DFT results

tetragonal In3PdMg12 (P4/mmm) | r2SCAN | ε2 at 0.5 eV excluding the intraband (Drude) term 119 | ε2 at 0.75 eV excluding the intraband (Drude) term 77 | ε2 at 1 eV excluding the intraband (Drude) term 49 | ε2 at 1.25 eV excluding the intraband (Drude) term 43 | ε2 at 1.5 eV excluding the intraband (Drude) term 35 | ε2 at 2 eV excluding the intraband (Drude) term 13
tetragonal ZnTl2Se4 (I-4) | r2SCAN+rVV10 shifted to the HSE06 gap | calculated energy difference ΔE (absorption onset minus band gap) 0.04 eV | photon energy hν at the 10 per micron onset of direct absorption 2.08 eV | optical absorption coefficient for vertical transitions at a wavelength of 589 nm 10 per μm | ideal solar cell efficiency for a 0.5 μm thick absorber with direct absorption only 29.9 %
rhombohedral WAg3O3F3 (R3), n-type conduction | HSE06+SOC | thermopower at 600 K for a doping level of 1e+18 cm⁻³ -539 uV/K | thermopower at 600 K for a doping level of 1e+19 cm⁻³ -343 uV/K | thermopower at 600 K for a doping level of 1e+20 cm⁻³ -160 uV/K | thermopower at 600 K for a doping level of 1e+21 cm⁻³ -49 uV/K
Co(SO4)2 (C2/m) | HSE06 | calculated electronic band gap 2.3 eV
cubic SnMgBa2 (Fm-3m) | r2SCAN | first-neighbor distance r(Ba–Mg) 3.70 Å | first-neighbor distance r(Ba–Sn) 3.70 Å
triclinic C20H32CdN4O6S2 (P-1) | r2SCAN+rVV10 | stiffness matrix element C24 5.2 GPa | stiffness matrix element C25 1.4 GPa | stiffness matrix element C26 2.2 GPa | stiffness matrix element C34 9.2 GPa | stiffness matrix element C35 -1.0 GPa | stiffness matrix element C36 3.2 GPa
hexagonal Ag3Pt (P-6m2) | r2SCAN | L* value 85 | color coordinate a* 3 | b* (CIELAB color) 13 | CIELAB chroma 13
trigonal W2Tl3NaO8 (P-3m1) | r2SCAN | per-atom electron population of the occupied O(2p) states 4.8 | oxygen 2p band centre (filled states only, valence band top at zero) -2.35 eV
Ag2InBS4 (I-4) | r2SCAN | crystallographic density Dx 4.819 g/cm3 | mean NN distance 2.165 Å | unit cell dimension a 5.659 Å | c 10.10 Å | average In-site bond length (4 nearest neighbors) 2.484 Å
Tl3CeDy2S6 (C2/m) | r2SCAN+rVV10 | conduction-band effective mass 4.10 m₀
rock-salt scandium antimonide | r2SCAN+rVV10 | average QTAIM atomic volume of Sc 12.2 Å^3 | average QTAIM atomic volume of Sb 38.1 Å^3
rhombohedral cesium hexafluoroaurate (R-3) | r2SCAN | energy above the convex hull 0.0 meV/atom | E_coh 2.89 eV atom⁻¹ | crystallographic density Dx 5.18 g/cm3 | SOC-corrected formation energy -1.754 eV atom⁻¹